CLa2MgY (P4/mmm) by r2SCAN => ħω_p (intraband, unscreened) 2.85 eV, unscreened plasma energy (minimum over polarisation directions) 2.67 eV, lowest bulk plasmon energy 11.41 eV, αs (opaque sample) 48 %, visible transmittance T_vis at a film thickness of 10 nm 30 %, hyperbolic spectral bandwidth Δ(ħω) 0.00 eV
Cs2RbAs (P63/mmc) by r2SCAN+rVV10 => distance to the convex hull 0.0 meV/atom, energy of cohesion 1.82 eV/atom, crystallographic density Dx 3.95 g/cm³
Cl2F2Np (P-1) by r2SCAN+rVV10 => first-neighbor distance r(Np–F) 2.21 Å, first-neighbor distance r(Np–Cl) 2.50 Å
BaCaGa4 (Imm2) by r2SCAN => minimum Ga–Ga interatomic distance 2.67 Å, first-neighbor distance r(Ca–Ga) 3.08 Å, first-neighbor distance r(Ba–Ga) 3.24 Å
Br6KScSr (P-31c) by r2SCAN+rVV10 => splitting of the top two valence bands 0.00 eV
Au5MnPd12 (C2/m) by r2SCAN => N(EF) 0.93 per eV per atom
Lu3O6Sc (R-3), H_i, in the growth limit that most favours this defect by r2SCAN with HSE06 band edges => defect formation energy E^f for a mid-gap Fermi level 1.35 eV
GaO3PSr3 (P63/mmc) by r2SCAN => electron effective mass m* 0.24 m₀
Al2BaS4 (I422), temp. 300 K by r2SCAN+rVV10 => median phonon group velocity (heat-carrying modes, minimum-κ direction) 1.7 km s⁻¹, median relaxation time τ of the heat carriers in the most thermally resistive direction 9.0 ps
Rb2CN2 (Immm) by r2SCAN+rVV10 => V/N 23.7 Å3/atom
F6SnTi (Fm-3m) by r2SCAN => electron effective mass m* 23.00 m₀
Hg2Se3Zn (Cc) by HSE06 + spin-orbit coupling => ratio of electrical conductivity to relaxation time at room temperature without doping 0.00012 ×10¹⁸ per Ω m s, ratio of electrical conductivity to relaxation time at 600 K without doping 0.034 ×10¹⁸ per Ω m s, ratio of electrical conductivity to relaxation time at 900 K without doping 0.27 ×10¹⁸ per Ω m s